Calculated properties

Task: estimate the r2SCAN result for D019 Cd3Mg.
Answer: optical dielectric constant (real part, 633 nm) -36 and imaginary part of the relative permittivity at 633 nm 21

Task: estimate the r2SCAN+rVV10 result for P63/mmc Zr3Al3C5(0001) on P63/mmc Zr(0001).
Answer: separation work 4.10 J/m², shortest interatomic distance across the interface 2.97 angstrom and work function of Zr3Al3C5 minus that of Zr -0.95 eV

Q: What does r2SCAN give for AlBaPt (space group Pnma)?
A: The absorption cross section per unit volume of a small sphere in water from 400 to 700 nm is 29 μm²/μm³ and the absorption cross section per unit volume of a small sphere in water from 700 to 1350 nm is 6.1 μm²/μm³.

Q: What does r2SCAN give for B2Co3U (space group P6/mmm)?
A: The largest local moment is 1.69 μ_B, the μ_0M_s is 0.30 T, the abs(P(E_F)) is 17 % and the energy gain of the FM state over the most stable alternative spin configuration is 32 meV per magnetic atom.